First-principles data

At the PET-MAD-S 1.6 (machine-learned potential) level, Ti₂HfC₃ (P3̄m1, No. 164) shows a K_0 of 172 GPa.
At the r2SCAN level, PtLu₂N₂ (I4/mmm, No. 139) shows a K_0 of 181 GPa.
According to PET-MAD-S 1.6+D3(BJ) (machine-learned potential), TeAsCl (P3m1) has a K_0 of 28 GPa.
At the r2SCAN level, Ba₄SbTe₂I (I4/mmm, No. 139) shows a K_0 of 27 GPa.
At the PET-OMat-S (machine-learned potential) level, Ag₃Au₈ (C2/m, No. 12) shows a K_0 of 123 GPa.
According to r2SCAN, Cu₃Ni₂Ca (P6/mmm, No. 191) has a K_0 of 120 GPa.
According to r²SCAN+rVV10, SbSe₂ (C2/m, No. 12) has a K_0 of 29 GPa.
According to PET-MAD-S 1.6 (machine-learned potential), Ba3SrAg (Pm-3m) has a K_0 of 9 GPa.